N12 gives CoO12Te4Zn3 (space group P-1) a volume of the unit cell of 236.7 Å³ and a number of atoms in the cell of 20. PBEsol gives zincblende cadmium selenide a unit cell volume of 225.9 Å³ and a number of atoms in the cell of 8. PBEsol predicts that Ti2RuAl (space group P4/mmm) has a cell volume V of 59.13 Å³, a number of atoms in the cell of 4 and a volume per atom of 14.78 Å³. HSE06 predicts that CaSi7N10 (space group Pc) has a unit-cell volume (Z = 2) of 425.5 Å³ and a volume per atom of 11.82 Å³. r²SCAN predicts that CoNiSi (space group Pnma) has a volume of the conventional unit cell of 127.4 Å³ and a number of atoms in the cell of 12. HSEsol gives strontium fluoroiodide (SrIF) (space group R-3m) a cell volume V (hexagonal axes, Z = 6) of 527.0 Å³. r²SCAN gives Pt3Ta (space group Pmmn) a unit-cell volume (8 atoms) of 124.7 Å³ and a volume per atom of 15.59 Å³. r²SCAN+D3(BJ) predicts that AsCa2NaO (space group P4/mmm) has a unit cell volume (Z = 1) of 95.36 Å³ and a volume per atom of 19.07 Å³. PBE predicts that Li2AuBi (space group F-43m) has a unit-cell volume (16 atoms) of 316.1 Å³. r²SCAN predicts that Ca3Cu2O14Si4 (space group C2/c) has a volume of the conventional unit cell (92 atoms) of 1080 Å³ and a volume per atom of 11.74 Å³. r²SCAN-L predicts that C4MoNb2Ta (space group Pmmm) has a unit-cell volume of 88.55 Å³ and a number of formula units Z of 1. r²SCAN+rVV10 predicts that ordered W0.25Mo0.75S2 (space group Pmm2) has a unit cell volume of 216.9 Å³, a number of atoms in the cell of 12 and a volume per atom of 18.07 Å³.